TiTa₃Mn₄ in P4/mmm, #123 | r2SCAN | logarithmic derivative of the magnetic moment with respect to volume 10.5 | bulk modulus of elasticity 230 GPa